Calculated properties

| Formula | Symmetry | Method | Remark | Result |
|---|---|---|---|---|
| Co₆₅Nb₂₀Si₁₅ glass | - | r²SCAN | a learned potential made the glass | vibrational specific heat (harmonic, T = 500 K) 0.394 kJ/(kg K); vibrational specific heat (harmonic, T = 600 K) 0.398 kJ/(kg K) |
| Nb4AlC2As | P-6m2 | r²SCAN | - | basal-plane ρe-ph at room temperature 19.47 μΩ-cm; phonon-limited resistivity along the c axis at room temperature 103.9 μΩ-cm; electron-phonon coupling parameter 0.459; mean free path le of conduction electrons at room temperature 6.303 nm |